First-principles data

1. Re6Co6Si (R-3m, No. 166): r2SCAN meta-GGA dissimilarity of the filled cobalt d states to those of palladium 0.15 eV